{"compound": "orthorhombic Rb2Pt3Te4", "space_group": "Fmmm", "method": "r²SCAN+rVV10", "ΔE_hull [meV atom⁻¹]": 32, "cohesive energy E_c [eV atom⁻¹]": 4.00, "density [g/cm^3]": 7.55, "energy of formation including the spin-orbit interaction [eV atom⁻¹]": -0.628}
{"compound": "monoclinic TlTaBr6", "space_group": "C2/c", "method": "r²SCAN+rVV10", "ΔE_hull [meV atom⁻¹]": 0.0, "cohesive energy E_c [eV atom⁻¹]": 3.50, "density [g/cm^3]": 5.57, "energy of formation including the spin-orbit interaction [eV atom⁻¹]": -1.025}